Simulation summary

Formula	Symmetry	System	Theory	50% thermal conductivity accumulation frequency at 100 nm grain size [1/cm]	90% thermal conductivity accumulation frequency at 100 nm grain size [1/cm]
tetragonal Be2Ho2SiO7	No. 113	for T = 300 K	DFT (r2SCAN)	75	364